First-principles data

junction between In0.5Ga0.5P and AlP (substrate: GaAs(001)); HSE06 + spin-orbit coupling; conduction band offset of AlP with respect to In0.5Ga0.5P: -0.471 eV; valence band offset of In0.5Ga0.5P with respect to AlP: 0.417 eV; calculated energy gap of In0.5Ga0.5P: 1.94 eV; calculated energy gap of AlP: 1.89 eV
junction between In0.9375Ga0.0625As0.9375Sb0.0625 and Al0.25Ga0.75Sb (substrate: GaSb(001)); HSE06 + spin-orbit coupling; conduction band offset of Al0.25Ga0.75Sb with respect to In0.9375Ga0.0625As0.9375Sb0.0625: 1.102 eV; valence band offset of In0.9375Ga0.0625As0.9375Sb0.0625 with respect to Al0.25Ga0.75Sb: -0.395 eV; calculated energy gap of In0.9375Ga0.0625As0.9375Sb0.0625: 0.173 eV; calculated energy gap of Al0.25Ga0.75Sb: 0.880 eV
junction between GaAs0.6875P0.3125 and Hg0.1875Zn0.1875Mg0.625S (substrate: GaAs(110)); HSE06 + spin-orbit coupling (remark: this method failed a lab check: barrier for electrons); conduction band offset of Hg0.1875Zn0.1875Mg0.625S with respect to GaAs0.6875P0.3125: -0.244 eV
GaAs/In0.4375Ga0.5625As0.5625P0.4375 on GaAs(001); HSE06 + spin-orbit coupling; conduction band offset of In0.4375Ga0.5625As0.5625P0.4375 with respect to GaAs: -0.114 eV; valence band offset of GaAs with respect to In0.4375Ga0.5625As0.5625P0.4375: 0.092 eV; calculated energy gap of GaAs: 1.304 eV; calculated energy gap of In0.4375Ga0.5625As0.5625P0.4375: 1.282 eV
SrZrO3/KTaO3 on KNbO3(001); a dielectric-dependent hybrid + spin-orbit coupling (remark: this method failed a lab check: barrier for electrons); conduction band offset of KTaO3 with respect to SrZrO3: -1.906 eV
Si0.9375Sn0.0625/Ge on Si(001); HSE06 + spin-orbit coupling; conduction band offset of Ge with respect to Si0.9375Sn0.0625: 0.418 eV; valence band offset of Si0.9375Sn0.0625 with respect to Ge: -0.808 eV; calculated energy gap of Si0.9375Sn0.0625: 0.846 eV; calculated energy gap of Ge: 0.455 eV
junction between InP and In0.0625Ga0.9375As0.75Sb0.25 (substrate: InP(001)); HSE06 + spin-orbit coupling; conduction band offset of In0.0625Ga0.9375As0.75Sb0.25 with respect to InP: -0.083 eV; valence band offset of InP with respect to In0.0625Ga0.9375As0.75Sb0.25: -0.720 eV; calculated energy gap of InP: 1.384 eV; calculated energy gap of In0.0625Ga0.9375As0.75Sb0.25: 0.582 eV
junction between In0.875Ga0.125Sb and In0.875Al0.125Sb (substrate: InSb(110)); HSE06 + spin-orbit coupling (remark: a layer has next to no gap); conduction band offset of In0.875Al0.125Sb with respect to In0.875Ga0.125Sb: 0.200 eV; valence band offset of In0.875Ga0.125Sb with respect to In0.875Al0.125Sb: 0.065 eV; calculated energy gap of In0.875Ga0.125Sb: -0.050 eV; calculated energy gap of In0.875Al0.125Sb: 0.216 eV